At the HSEsol level, BrCl2CsSn (P4/mmm, tetragonal) shows a unit cell volume (5 atoms) of 177.1 Å³.

According to rev-vdW-DF2, BSb2Sc (Pmma, orthorhombic) has a cell volume V of 174.4 Å³, a number of atoms in the cell of 8 and a volume per atom of 21.80 Å³.

At the r2SCAN+D3 level, Eu2O6S (C2/c, monoclinic) shows a volume of the unit cell (Z = 4) of 443.2 Å³.

At the DFT-PBE level, alpha-MnS (Fm-3m, cubic) (remark: not the ground state) shows a volume of the conventional unit cell of 131.8 Å³ and a number of atoms in the cell of 8.